amorphous Be0.8Y0.2O1.1 on GaAs
functional: dielectric-dependent PBE0
remark: a learned potential made the glass; this method failed its lab check
calculated E_g,ins: 7.225 eV

lanthanum magnesium indium arsenide LaMg3InAs4 in P3m1
functional: r2SCAN+rVV10
heat of formation: -0.9 eV per atom

vanadium nickel boride VNiB in Cmcm
functional: r2SCAN
elastic stiffness constant C11: 378 GPa
elastic stiffness constant C12: 163 GPa
elastic stiffness constant C13: 226 GPa
elastic stiffness constant C22: 478 GPa
elastic stiffness constant C23: 140 GPa
elastic stiffness constant C33: 444 GPa

LaZr2Ni9 intermetallic in R-3m
functional: r2SCAN
net spin moment: 0.0 μB/atom

V2Ni2Pt in Immm
functional: r2SCAN
net spin moment: 0.0 μB/atom

ScPd5In4 in P4/mmm
functional: r2SCAN
imaginary part of the interband dielectric function at 3 eV: 9.2
imaginary part of the interband dielectric function at 5 eV: 8.3

nickel boride NiB4 in R-3m
functional: PBEsol
lowest zone-center optical phonon frequency (negative if imaginary): 291.2 cm⁻¹

silver mercury fluoride AgHg4F10 in C2/m
functional: r2SCAN
distance between the nearest silver and fluorine atoms: 2.06 Å
distance between the nearest mercury and fluorine atoms: 2.32 Å

Sc5Bi4 intermetallic in I4/m
functional: r2SCAN+rVV10
bandgap calculated with spin–orbit coupling (SOC): 0.00 eV

strontium manganese nitride Sr5Mn2N6 in C2/c
functional: r2SCAN
convex hull distance ΔE_hull: 50 meV per atom
cohesion energy: 4.25 eV per atom
crystal density: 4.75 g cm⁻³

Sr4Te3Se in P2/c
functional: r2SCAN+rVV10
valence-band hole effective mass at an angle of 9° to the reciprocal axis c*: 0.63 m_e
hole effective mass along the b axis: 0.75 m_e
effective mass of holes at 9° to the a-axis: 0.79 m_e

Ta3Mn intermetallic in Immm
functional: r2SCAN
principal component of the electric field gradient at the manganese site: 1.47 ×10²¹ V/m²
Mn quadrupolar asymmetry parameter η_Q: 0.22
magnitude of the Mn quadrupole coupling constant: 11.8 MHz
highest pure quadrupole resonance frequency of manganese: 3.49 MHz

potassium manganese hafnium sulfide KMnHfS3 in Cmcm
functional: r2SCAN
centroid of the occupied S 3p PDOS (E_F = 0): -4.52 eV

YScSe2O6F2 in Pm
functional: HSE06+BSE
lowest direct exciton binding energy: 1.424 eV
energy of the lowest optically active exciton: 3.854 eV
refractive index at 589 nm including excitonic effects: 1.862

MnHgSeTe in Cm
functional: r2SCAN
θ_D from elastic constants: 155.1 K

Rh3Pt in I4/mmm
functional: r2SCAN
ρ_ab (phonon-limited, 300 K): 6.130 μΩ-cm
c-axis ρ_e-ph at 300 K: 6.837 μΩ-cm
total EPC strength λ: 0.422
electron mean free path (EMFP) at 300 K: 6.502 nm